Ge–P–Te–Se glass (30 at.% Ge, 10 at.% P, 18 at.% Te and 42 at.% Se) | r²SCAN+rVV10 (remark: a learned potential made the glass) | harmonic heat capacity (500 K): 0.301 J/(g K) | harmonic heat capacity (600 K): 0.303 J/(g K)